Calculated properties

At the r²SCAN+rVV10 level, La4GeSeS2 (space group #10) shows a unit cell volume of 219.2 Å³ and a number of atoms in the cell of 8.
According to r²SCAN+rVV10, ZrTe2Br2 (space group #12) has a unit cell volume of 616.6 Å³, a number of formula units Z of 4 and a volume per atom of 30.83 Å³.
At the r2SCAN level, MoLi2NaO4 (space group #82) shows a unit cell volume (Z = 2) of 197.7 Å³ and a volume per atom of 12.36 Å³.
According to PBEsol, HfSiC2 (space group #160) has a unit cell volume (hexagonal axes) of 156.1 Å³, a number of formula units Z of 3 and a volume per atom of 13.01 Å³.
At the r²SCAN+rVV10 level, Au2SnF8 (space group P-1) shows a unit cell volume of 156.6 Å³ and a number of atoms in the cell of 11.
At the PBE level, HoScO3 (space group Pnma) shows a unit cell volume of 247.6 Å³, a number of atoms in the cell of 20 and a volume per atom of 12.38 Å³.
According to MACE-MPA-0 (machine-learned potential), CuCoIrW (space group #216) has a unit cell volume (Z = 4) of 215.8 Å³.
According to r²SCAN+rVV10, CsNbCl6 (space group C2/c) has a unit cell volume of 897.9 Å³ and a number of formula units Z of 4.
According to r2SCAN, Ca2LaOsO6 (space group Pc) has a unit cell volume (20 atoms) of 266.8 Å³.
According to PBE, B7PO12 (space group P1) has a unit cell volume of 643.8 Å³ and a number of atoms in the cell of 20.
According to HSE06, ScCsS2 (space group #160) has a unit cell volume (hexagonal axes, 12 atoms) of 310.9 Å³.
According to r2SCAN, ScGe3N5 (space group #62) has a unit cell volume (Z = 4) of 448.6 Å³.